Computed values

r2SCAN run on intermetallic Sc5Mg (P4/mmm, #123) finished: calculated band gap = 0.00 eV